Calculated properties

Ga2PdRh2 (P4/mbm, #127) by r2SCAN meta-GGA => EFG tensor eigenvalue Vzz for Ga -2.90 ×10²¹ V/m², EFG asymmetry parameter η at the Ga site 0.74, magnitude of the Ga quadrupole coupling constant 12.0 MHz, highest-frequency Ga NQR line 6.51 MHz
PtHf4N2 (Cmcm, #63) by r2SCAN meta-GGA => EFG tensor eigenvalue Vzz for N 0.56 ×10²¹ V/m², EFG asymmetry parameter η at the N site 0.68, magnitude of the N quadrupole coupling constant 0.278 MHz, highest-frequency N NQR line 0.255 MHz
Ga3Au4Ag2 (Cmce, #64) by r2SCAN meta-GGA => EFG tensor eigenvalue Vzz for Ag -3.88 ×10²¹ V/m², EFG asymmetry parameter η at the Ag site 0.08
Pt3Ca2Si (P63/mmc, #194) by r2SCAN meta-GGA => EFG tensor eigenvalue Vzz for Ca 0.15 ×10²¹ V/m², EFG asymmetry parameter η at the Ca site 0.00, magnitude of the Ca quadrupole coupling constant 0.147 MHz, highest-frequency Ca NQR line 0.032 MHz
PdCoV2 (P4/mmm, #123) by r2SCAN meta-GGA => EFG tensor eigenvalue Vzz for V 2.31 ×10²¹ V/m², EFG asymmetry parameter η at the V site 0.02, magnitude of the V quadrupole coupling constant 2.90 MHz, highest-frequency V NQR line 0.621 MHz, EFG tensor eigenvalue Vzz for Co -1.46 ×10²¹ V/m², EFG asymmetry parameter η at the Co site 0.99
ScCaKBr6 (P-31c, #163) by r²SCAN+rVV10 => EFG tensor eigenvalue Vzz for K -0.136 ×10²¹ V/m², EFG asymmetry parameter η at the K site 0.00, magnitude of the K quadrupole coupling constant 0.198 MHz, highest-frequency K NQR line 0.099 MHz, EFG tensor eigenvalue Vzz for Ca 0.50 ×10²¹ V/m², EFG asymmetry parameter η at the Ca site 0.00
SnAgLa (P-6m2, #187) by r2SCAN meta-GGA => EFG tensor eigenvalue Vzz for Sn 7.66 ×10²¹ V/m², EFG asymmetry parameter η at the Sn site 0.00
FrK2Sc(PO4)2 (P-3m1) by r2SCAN meta-GGA => EFG tensor eigenvalue Vzz for Fr -0.112 ×10²¹ V/m², EFG asymmetry parameter η at the Fr site 0.00, EFG tensor eigenvalue Vzz for K 0.51 ×10²¹ V/m², EFG asymmetry parameter η at the K site 0.00, magnitude of the K quadrupole coupling constant 0.737 MHz, highest-frequency K NQR line 0.368 MHz
C8H8HgN4S2 (Fdd2) by r²SCAN+rVV10 => EFG tensor eigenvalue Vzz for S 20.0 ×10²¹ V/m², EFG asymmetry parameter η at the S site 0.94, magnitude of the S quadrupole coupling constant 33.6 MHz, highest-frequency S NQR line 19.1 MHz
Hf4MnZn3 (P4/mmm) by r2SCAN meta-GGA => EFG tensor eigenvalue Vzz for Mn 1.30 ×10²¹ V/m², EFG asymmetry parameter η at the Mn site 0.00, magnitude of the Mn quadrupole coupling constant 10.4 MHz, highest-frequency Mn NQR line 3.12 MHz
ScS2H (Cmc21, #36) by r²SCAN+rVV10 => EFG tensor eigenvalue Vzz for Sc 1.04 ×10²¹ V/m², EFG asymmetry parameter η at the Sc site 0.07, magnitude of the Sc quadrupole coupling constant 5.53 MHz, highest-frequency Sc NQR line 1.18 MHz, EFG tensor eigenvalue Vzz for H 2.09 ×10²¹ V/m², EFG asymmetry parameter η at the H site 0.02
In3Pt2Mg (Pmc21, #26) by r2SCAN meta-GGA => EFG tensor eigenvalue Vzz for Mg 2.54 ×10²¹ V/m², EFG asymmetry parameter η at the Mg site 0.12, magnitude of the Mg quadrupole coupling constant 12.2 MHz, highest-frequency Mg NQR line 3.66 MHz
SnZnO3 (R-3c, #167) by r2SCAN meta-GGA => EFG tensor eigenvalue Vzz for Zn 15.7 ×10²¹ V/m², EFG asymmetry parameter η at the Zn site 0.00, magnitude of the Zn quadrupole coupling constant 46.4 MHz, highest-frequency Zn NQR line 13.9 MHz, EFG tensor eigenvalue Vzz for Sn -0.36 ×10²¹ V/m², EFG asymmetry parameter η at the Sn site 0.00
Al3PtY3Ge2 (P-62m, #189) by r2SCAN meta-GGA => EFG tensor eigenvalue Vzz for Y 0.99 ×10²¹ V/m², EFG tensor eigenvalue Vzz for Al -1.89 ×10²¹ V/m², EFG asymmetry parameter η at the Al site 0.15, magnitude of the Al quadrupole coupling constant 6.70 MHz, highest-frequency Al NQR line 2.00 MHz
Zn5AuCa (Pnma, #62) by r2SCAN meta-GGA => EFG tensor eigenvalue Vzz for Ca -0.75 ×10²¹ V/m², EFG asymmetry parameter η at the Ca site 0.75, magnitude of the Ca quadrupole coupling constant 0.738 MHz, highest-frequency Ca NQR line 0.149 MHz
C5H3AgBrNO3S (C2/c, #15) by r²SCAN+rVV10 => EFG tensor eigenvalue Vzz for S -0.70 ×10²¹ V/m², EFG asymmetry parameter η at the S site 0.04, magnitude of the S quadrupole coupling constant 1.18 MHz, highest-frequency S NQR line 0.591 MHz, EFG tensor eigenvalue Vzz for Br 76.3 ×10²¹ V/m², EFG asymmetry parameter η at the Br site 0.14
Al2Cu4ZrCa (P-6m2, #187) by r2SCAN meta-GGA => EFG tensor eigenvalue Vzz for Ca -0.65 ×10²¹ V/m², EFG asymmetry parameter η at the Ca site 0.00, magnitude of the Ca quadrupole coupling constant 0.642 MHz, highest-frequency Ca NQR line 0.138 MHz, EFG tensor eigenvalue Vzz for Zr -3.97 ×10²¹ V/m², EFG asymmetry parameter η at the Zr site 0.00
Ti2ZrMgN (P4/mmm, #123) by r2SCAN meta-GGA => EFG tensor eigenvalue Vzz for N 0.59 ×10²¹ V/m², EFG asymmetry parameter η at the N site 0.00, magnitude of the N quadrupole coupling constant 0.291 MHz, highest-frequency N NQR line 0.219 MHz
TlNO2 (P3121, #152) by r2SCAN meta-GGA => EFG tensor eigenvalue Vzz for Tl 1.62 ×10²¹ V/m², EFG asymmetry parameter η at the Tl site 0.79, EFG tensor eigenvalue Vzz for N -11.4 ×10²¹ V/m², EFG asymmetry parameter η at the N site 0.29, magnitude of the N quadrupole coupling constant 5.64 MHz, highest-frequency N NQR line 4.64 MHz
Sr3SeS2 (Immm, #71) by r²SCAN+rVV10 => EFG tensor eigenvalue Vzz for Se 1.12 ×10²¹ V/m², EFG asymmetry parameter η at the Se site 0.41, EFG tensor eigenvalue Vzz for S -0.26 ×10²¹ V/m², EFG asymmetry parameter η at the S site 0.88, magnitude of the S quadrupole coupling constant 0.436 MHz, highest-frequency S NQR line 0.244 MHz
W8Mo (I4/mmm) by r2SCAN meta-GGA => EFG tensor eigenvalue Vzz for Mo -0.53 ×10²¹ V/m², EFG asymmetry parameter η at the Mo site 0.00, magnitude of the Mo quadrupole coupling constant 0.284 MHz, highest-frequency Mo NQR line 0.085 MHz
NpTlK2O5 (Immm, #71) by r2SCAN meta-GGA => EFG tensor eigenvalue Vzz for K -2.66 ×10²¹ V/m², EFG asymmetry parameter η at the K site 0.40, magnitude of the K quadrupole coupling constant 3.88 MHz, highest-frequency K NQR line 1.99 MHz, EFG tensor eigenvalue Vzz for Tl 9.48 ×10²¹ V/m², EFG asymmetry parameter η at the Tl site 0.48
C3H6LiO7P (P-1, #2) by r²SCAN+rVV10 => EFG tensor eigenvalue Vzz for Li -0.085 ×10²¹ V/m², EFG asymmetry parameter η at the Li site 0.98, magnitude of the Li quadrupole coupling constant 0.083 MHz, highest-frequency Li NQR line 0.047 MHz, EFG tensor eigenvalue Vzz for P -5.83 ×10²¹ V/m², EFG asymmetry parameter η at the P site 0.90
Pt8Sr2As (Amm2, #38) by r2SCAN meta-GGA => EFG tensor eigenvalue Vzz for Sr 3.01 ×10²¹ V/m², EFG asymmetry parameter η at the Sr site 0.89, magnitude of the Sr quadrupole coupling constant 22.2 MHz, highest-frequency Sr NQR line 3.45 MHz, EFG tensor eigenvalue Vzz for As 5.60 ×10²¹ V/m², EFG asymmetry parameter η at the As site 0.79